Simulation summary

Formula; Symmetry; Theory; Remark; Ratio of bulk modulus to shear modulus; Longitudinal speed of sound [km s⁻¹]; Shear wave velocity [km s⁻¹]; Mean acoustic wave velocity [km s⁻¹]; Debye characteristic temperature [K]; Lower limit of lattice thermal conductivity [W/m-K]
V3Ru4Zn; Pmmm; r²SCAN; metallic, and in good metals electrons carry most of the heat; 2.24; 6.41; 3.39; 3.79; 476; 1.3